First-principles data

| Crystal | Symmetry | Theory | Remark | Result |
|---|---|---|---|---|
| cubic Mg$_2$O$_4$Zr | Fd$\bar{3}$m | MACE-MPA-0 (machine-learned potential) | - | conventional cell volume (Z = 8) 663.0 Å³; volume per atom 11.84 Å³ |
| trigonal KO$_9$Rb$_2$Ta$_3$ | P3m1 | HSE06 | - | volume of the conventional unit cell 195.6 Å³; number of atoms in the cell 15 |
| trigonal AuIn$_3$Sc$_2$ | P3m1 | OFR2 | - | volume of the unit cell (6 atoms) 131.3 Å³ |
| triclinic C$_9$H$_6$Br$_3$F$_6$N$_3$O$_4$S$_2$ | P$\bar{1}$ | r2SCAN+rVV10 | - | unit cell volume 879.8 Å³; number of atoms in the cell 66 |
| tetragonal B$_2$Mo$_2$Ta | P4/mbm | r2SCAN | - | volume of the conventional unit cell 117.7 Å³; number of atoms in the cell 10 |
| GeO2 | P-3m1 | PBE | - | conventional cell volume 41.01 Å³; number of atoms in the cell 3; volume per atom 13.67 Å³ |
| tetragonal FeO | P4$_2$/mmc | HSE06 | not the ground state; doubtful: it relaxed to a cell whose proportions differ from the given one's by over 8% | conventional cell volume (Z = 2) 49.18 Å³ |
| zinc blende AlAs | F$\bar{4}$3m | PBEsol | - | unit cell volume (Z = 4) 182.7 Å³ |
| tetragonal HfMoNiTi | P4mm | r2SCAN | - | unit cell volume 63.24 Å³; number of atoms in the cell 4; volume per atom 15.81 Å³ |
| monoclinic Bi$_4$O$_9$Zn | P2/c | HSE06 | - | cell volume (Z = 2) 402.4 Å³ |
| orthorhombic GaOY$_3$ | Cmcm | r2SCAN | - | unit-cell volume (20 atoms) 421.8 Å³ |
| monoclinic GePt$_2$Se$_2$Sn | P2$_1$ | r2SCAN | - | volume of the conventional unit cell (12 atoms) 237.9 Å³; volume per atom 19.82 Å³ |
| orthorhombic MgRuSb | Pnma | r2SCAN | - | conventional cell volume (Z = 4) 229.7 Å³ |
| LaTiN2 | P4/nmm | r2SCAN | - | unit cell volume (8 atoms) 114.9 Å³ |
| orthorhombic Al$_2$As$_5$In$_3$ | Imm2 | PBEsol | - | cell volume V 517.0 Å³; number of formula units Z 2 |
| Co2V2O7 | C2/m | MACE-MPA-0 (machine-learned potential) | - | unit-cell volume (Z = 2) 280.4 Å³; volume per atom 12.75 Å³ |